First-principles data

[r²SCAN] WRb2As2O9 (P-1, triclinic): energy above hull = 0.0 meV/atom, cohesive energy = 4.78 eV/atom, density = 4.59 g/cm³, formation energy with spin-orbit coupling = -1.868 eV/atom
[r²SCAN] Pd9In2Bi intermetallic (P4/mmm, tetragonal): mean Bader basin volume (Pd) = 16.5 Å³, mean Bader basin volume (In) = 14.7 Å³, mean Bader basin volume (Bi) = 18.3 Å³
[HSE] thallium iron fluoride TlFeF6 (R-3, rhombohedral): magnetic moment = 0.00 μB/atom
[r²SCAN] niobium cobalt aluminum carbide Nb3CoAl2C (Fd-3m, cubic): plasma frequency = 2.10 eV, rms Fermi velocity = 2.17 ×10⁵ m/s, resistivity times mean free path = 26.7 ×10⁻¹⁶ Ω m², spin polarisation of current = -5 %